First-principles data

Crystal, Space group, Method, Remark, Enthalpy of formation [eV atom⁻¹], experiment
α-lithium nitridovanadate, -, DFT-r2SCAN, -, -0.91, -
TaTiNb5Pd, "Immm, #71", DFT-PBEsol, -, -0.06, -
rock-salt lead monotelluride, -, DFT-r2SCAN, -, -0.50, "formation enthalpy -68.6 kJ/mol (altaite, 298.15 K)"
C14H11ClO2, P-1, r²SCAN+rVV10, -, -0.16, -
MgZr8, P6/mmm, r²SCAN+SOC, -, 0.02, -
C16H14N2O3S2, "P-1, #2", r²SCAN+rVV10, -, -0.14, -
disilver selenide (Ag2Se), "Cmcm, #63", DFT-r2SCAN, -, -0.08, Ag2Se (P212121): formation enthalpy -38 kJ/mol (298 K)
Na4Cd4AsP3, P-43m, DFT-PBEsol, -, -0.29, -
BaNd2CuO5, "P4/mbm, #127", DFT-PBEsol, -, -2.65, -
C12H19N3O4, Pc, r²SCAN+rVV10, -, -0.27, -
ordered In0.8Al0.2Sb0.4P0.6, "Cm, #8", DFT-HSE06, doubtful: it includes the strain energy of another functional's geometry, -0.30, -
Tl2CuCl2Br2, "I4/mmm, #139", DFT-PBEsol, -, -0.76, -